Computed values

1. BeMg₄Se₂Te₃ (space group Imm2, No. 44): r2SCAN lowest zone-centre optic mode frequency (negative when imaginary) 39.65 cm-1
2. C₉H₁₀N₂O₄S (space group P2₁, No. 4): r2SCAN with spin–orbit coupling spin-orbit-induced spin splitting in the valence band 0.00 meV, conduction-electron spin splitting 0.00 meV
3. LaSc₂Zn (space group P4/mmm, No. 123): r2SCAN absorptive part of the interband relative permittivity at 0.5 eV 33, absorptive part of the interband relative permittivity at 0.75 eV 36, absorptive part of the interband relative permittivity at 1 eV 44, absorptive part of the interband relative permittivity at 1.25 eV 32, absorptive part of the interband relative permittivity at 1.5 eV 30, absorptive part of the interband relative permittivity at 2 eV 20
4. Ba₂Co₂O₆Sr (space group R3̄m, No. 166): r2SCAN+U per-atom electron population of the occupied Ba(5p) states 5.9, barycentre of the filled part of the Ba 5p band referenced to the valence band edge E_v -11.67 eV, per-atom electron population of the occupied Co(3d) states 6.9, barycentre of the filled part of the Co 3d band referenced to the valence band edge E_v -4.53 eV, per-atom electron population of the occupied O(2p) states 5.2, barycentre of the filled part of the O 2p band referenced to the valence band edge E_v -2.19 eV
5. LiCePo2 (space group R-3m): r2SCAN+rVV10 (remark: One compound that might be among its lowest competing phases, Ce10Po19 (structure by analogy, space group P4_2/n, with 58 atoms in its primitive cell), went uncalculated, so the energy above the hull may be too low) ΔE_hull 1 meV/atom
6. CaO₈V₂Zr (space group I4̄m2, No. 119): r2SCAN enthalpy of formation -3.06 eV per atom
7. hexagonal Ni₂P: r2SCAN bulk modulus K 209 GPa
8. AgCl₆Cs₂Ru (space group Fm3̄m, No. 225): r2SCAN+rVV10 energy separation to the next valence band of the same spin 0.00 eV
9. AlGaO₆Te (space group P4₂nm, No. 102): r2SCAN electron DOS mass m_de 0.35 m_e, conduction band effective density of states N_c at 300 K 5.2e+18 cm⁻³, spacing of the two lowest CBs 1.35 eV, m_h* 1.5 m_e, hole DOS effective mass 1.4 m_e, valence band effective density of states N_v at 300 K 4.2e+19 cm⁻³
10. zinc-blende AlAs (space group F-43m): HSEsol calculated direct band gap 2.90 eV, calculated E_g (with SOC) 1.89 eV, volumetric mass density 3.75 g/cm^3, decomposition energy (negative if stable) -606 meV/atom; vs lab value: smallest direct gap 3.14 eV (zincblende, 300 K, transmission), band gap 2.2 eV (298 K), density 3.76 g/cm³ (cubic, 300 K)
11. FeInO₆Te (space group P4₂nm, No. 102): r2SCAN+U G 88.2 GPa, Young's modulus E 230 GPa, lateral contraction ratio ν 0.30, volumetric mass density 6.28 g/cm^3, bulk modulus (K) 190 GPa, universal anisotropy index A^U 1.2
12. CoMoSeO6 (space group P21212): r2SCAN+U+rVV10 single-layer thickness (outermost atoms, center to center) 7.59 angstrom, layer-to-layer distance in the crystal 8.71 angstrom, shortest interatomic distance between layers 2.75 angstrom
13. Mo₀.₂₅W₀.₇₅Se₂ (space group P6₃/mmc, No. 194), configurationally random alloy: HSE06 energy gap E_g (VBM → CB at K) 1.67 eV
14. HfNiRhPd (space group Pmmm): r2SCAN volume-normalised absorption cross-section of a small spherical particle in water over 400–700 nm 6.8 μm²/μm³, volume-normalised absorption cross-section of a small spherical particle in water over 700–1350 nm 4.0 μm²/μm³
15. S₃SnTa (space group P1, No. 1): r2SCAN+rVV10 volumetric mass density 6.29 g/cm^3, decomposition energy (negative if stable) 15 meV/atom, cohesive energy 5.13 eV per atom, density of states at the Fermi level 0.38 per eV per atom
16. TiV2O6 (space group Pmn21): r2SCAN+U (remark: without LO-TO splitting) highest-frequency Γ mode without LO–TO splitting 822 cm-1
17. Ti2SnO6 (space group P-31m), Fe on Sn's site: r2SCAN with HSE06 band edges (remark: further charges may be stable) ZPL position for electron capture by a center of charge +4 2.52 eV, d_FC (electron capture, initial charge state +4) 0.71 eV, ⟨ħω⟩ (e⁻ capture, initial q = +4) 43 meV, Huang–Rhys factor S (lower bound, electron capture, q = +4) 16.4, classical energy barrier to non-radiative electron capture by the defect in charge state +4 1.16 eV, luminescence band maximum for radiative capture of an electron by the defect with charge +4 1.81 eV
18. AgAu₆Mg₅ (space group Immm, No. 71): r2SCAN volume-normalised absorption cross-section of a small spherical particle in water over 400–700 nm 9.6 μm²/μm³, volume-normalised absorption cross-section of a small spherical particle in water over 700–1350 nm 2.2 μm²/μm³
19. C₂₁H₃₀CuF₆Sb (space group R3, No. 146): r2SCAN+rVV10 energy spacing of the two uppermost valence bands 0.00 eV
20. AgCuS (space group Cmcm), interstitial S, in the growth that favours it most: r2SCAN with HSE06 band edges (remark: further charges may be stable) defect formation energy of the 0 charge state for E_F at the valence band edge 1.26 eV, defect formation energy of the -1 charge state for E_F at the valence band edge 2.47 eV, defect formation energy of the -2 charge state for E_F at the valence band edge 2.80 eV
21. SnTi₃ (space group I4/mmm, No. 139): r2SCAN enthalpy of formation -0.32 eV per atom
22. CdMg3S2Te2 (space group Pm): PBEsol enthalpy of formation -0.90 eV per atom
23. CuIMnO₆ (space group P4₂nm, No. 102): r2SCAN mean Cu spin magnetic moment including the spin polarization it induces 0.87 Bohr magnetons, mean Mn spin magnetic moment including the spin polarization it induces 3.74 Bohr magnetons
24. CaZr₀.₇₅Rh₀.₂₅O₃ (space group Pnma, No. 62), configurationally random alloy: r2SCAN mean atomic volume 12.5 A^3/atom
25. FeO₆Sr₂Ti (space group P4/mmm, No. 123): r2SCAN+U mean atomic volume 11.7 A^3/atom
26. BaLaPd₂Sn₄ (space group Amm2, No. 38): r2SCAN resistivity × MFP, worst axis 40.2 ×10⁻¹⁶ Ω m²
27. Y2CoIr3Si4 (space group P-4m2): r2SCAN hyperbolic bandwidth 0.00 eV, ⟨ε_2^inter⟩ (800–2500 nm) 38
28. Co₆Nb₅Ta₂ (space group R3̄m, No. 166): r2SCAN volumetric mass density 10.5 g/cm^3
29. Zr2CuC (space group Cmcm): r2SCAN mean atoms-in-molecules (AIM) basin volume for Zr 14.2 Å^3, mean atoms-in-molecules (AIM) basin volume for Cu 19.5 Å^3, mean atoms-in-molecules (AIM) basin volume for C 14.4 Å^3
30. Cu₅Si (space group P6̄2m, No. 189): r2SCAN+rVV10 volumetric mass density 8.40 g/cm^3, decomposition energy (negative if stable) 13 meV/atom, cohesive energy 4.31 eV per atom, density of states at the Fermi level 0.31 per eV per atom; vs lab value: Cu5Si (cubic, P4332): density 7.9 g/cm³
31. CoCrKSe₃ (space group P2₁/m, No. 11): r2SCAN shifted to the HSE06 gap principal refractive index at 589 nm (29° from a) 2.53, index of refraction at 589 nm for light polarized 50° from the c-axis 3.53, refractive index for 589 nm light polarised parallel to the b-axis 3.82
32. NbO₆Ra₂Y (space group Fm3̄m, No. 225): r2SCAN per-atom electron population of the occupied Y(4d) states 1.3, barycentre of the filled part of the Y 4d band referenced to the valence band edge E_v -2.28 eV, per-atom electron population of the occupied Nb(4d) states 2.6, barycentre of the filled part of the Nb 4d band referenced to the valence band edge E_v -3.06 eV, per-atom electron population of the occupied O(2p) states 5.1, barycentre of the filled part of the O 2p band referenced to the valence band edge E_v -1.56 eV